Simulation summary

compound	symmetry	method	intrinsic σ/τ at 900 K [×10¹⁸ per Ω m s]
Pb2CdUO6	P21/c	r2SCAN with spin–orbit coupling	0.00030